La1 Pd1 Zn3 [P6₃/mmc]; DFT-r2SCAN; energy above hull 89 meV/atom; cohesive energy 2.95 eV/atom; states at Fermi level 0.50 per eV per atom; unenhanced Sommerfeld coefficient 5.90 mJ/(mol K²); density 7.54 g/cm³
Ag2 Au2 Mg2 Sc1 Zr1 [P4̄m2]; DFT-r2SCAN; energy above hull 3 meV/atom; cohesive energy 3.69 eV/atom; states at Fermi level 0.60 per eV per atom; unenhanced Sommerfeld coefficient 11.28 mJ/(mol K²); density 8.84 g/cm³; formation energy with spin-orbit coupling -0.490 eV/atom
Al2GeBr8 [C2/m]; r2SCAN+rVV10; isochoric heat capacity (50 K) 139 J/(mol K); isochoric heat capacity (100 K) 198 J/(mol K); isochoric heat capacity (200 K) 242 J/(mol K); isochoric heat capacity (298 K) 257 J/(mol K); isochoric heat capacity (600 K) 270 J/(mol K); isochoric heat capacity (1000 K) 273 J/(mol K)
Co12 Ta2 W1 [I4/m]; PBEsol+DMFT; electronic heat capacity coefficient γ 114.51 mJ/(mol K²)
Co2 Nb8 Rh1 Sb4 [I4̄2m]; DFT-r2SCAN; energy above hull 76 meV/atom; cohesive energy 5.42 eV/atom; states at Fermi level 0.71 per eV per atom; unenhanced Sommerfeld coefficient 25.0 mJ/(mol K²); density 8.92 g/cm³; formation energy with spin-orbit coupling -0.313 eV/atom
Ag1 Cr1 Ir2 [P4/mmm]; PET-OMat, harmonic, on a structure that the potential relaxed and DFT didn't; ratio of the lowest phonon gap's upper edge to its lower (1 if there is no gap) by a learned potential 1; zero-point energy by a learned potential 26.6 meV per atom; vibrational entropy at 298 K by a learned potential 145.6 J/(mol K)
δ′-strontium metasilicate (SrSiO3); r2SCAN, harmonic; ratio of the lowest phonon gap's upper edge to its lower (1 if there is no gap) by r2SCAN 1.04; zero-point energy by r2SCAN 80.5 meV per atom; vibrational entropy at 298 K by r2SCAN 95.0 J/(mol K); vs measured: SrSiO3 (C2/c): standard entropy = 96.6 J/(mol K) (298 K)
Ba8 N2 Zn1 [C2/m]; r2SCAN+rVV10; energy above hull 73 meV/atom; cohesive energy 2.96 eV/atom; states at Fermi level 0.34 per eV per atom; unenhanced Sommerfeld coefficient 8.9 mJ/(mol K²); density 3.44 g/cm³
CoPt2Al4 [R-3m]; DFT-r2SCAN; energy above hull 1 meV/atom; cohesive energy 5.28 eV/atom; states at Fermi level 0.18 per eV per atom; unenhanced Sommerfeld coefficient 2.94 mJ/(mol K²); density 9.02 g/cm³; formation energy with spin-orbit coupling -0.920 eV/atom
Ga2 Mn1 Rh4 V1 [P4/mmm]; DFT-r2SCAN; energy above hull 0.0 meV/atom; cohesive energy 5.08 eV/atom; states at Fermi level 0.36 per eV per atom; unenhanced Sommerfeld coefficient 6.80 mJ/(mol K²); density 9.97 g/cm³
Co5 Ni4 [I4/mmm], under +2.25% shear between [001] and [110]; PBEsol+DMFT; electronic heat capacity coefficient γ 193.41 mJ/(mol K²)
Ba2 Ni1 Zn6 [P3̄m1]; DFT-r2SCAN; energy above hull 136 meV/atom; cohesive energy 2.06 eV/atom; states at Fermi level 0.52 per eV per atom; unenhanced Sommerfeld coefficient 11.16 mJ/(mol K²); density 5.70 g/cm³
Ge3 Pd4 Pt1 Sr2 [P4̄m2]; DFT-r2SCAN; energy above hull 112 meV/atom; cohesive energy 4.39 eV/atom; states at Fermi level 0.57 per eV per atom; unenhanced Sommerfeld coefficient 13.4 mJ/(mol K²); density 8.51 g/cm³; formation energy with spin-orbit coupling -0.646 eV/atom
Ag2 Au4 Cu3 [C2/m]; DFT-r2SCAN; energy above hull 49 meV/atom; cohesive energy 3.47 eV/atom; states at Fermi level 0.27 per eV per atom; unenhanced Sommerfeld coefficient 5.67 mJ/(mol K²); density 14.17 g/cm³; formation energy with spin-orbit coupling -0.022 eV/atom
Ag1 Ga2 Mg1 Sc4 [R3̄m]; DFT-r2SCAN; energy above hull 34 meV/atom; cohesive energy 3.74 eV/atom; states at Fermi level 0.73 per eV per atom; unenhanced Sommerfeld coefficient 13.76 mJ/(mol K²); density 4.73 g/cm³
Mn2 S4 Zr1 [P4₁22]; DFT-r2SCAN; isochoric heat capacity (50 K) 42.0 J/(mol K); isochoric heat capacity (100 K) 96.6 J/(mol K); isochoric heat capacity (200 K) 144.9 J/(mol K); isochoric heat capacity (298 K) 160.3 J/(mol K); isochoric heat capacity (600 K) 170.8 J/(mol K); isochoric heat capacity (1000 K) 172.9 J/(mol K)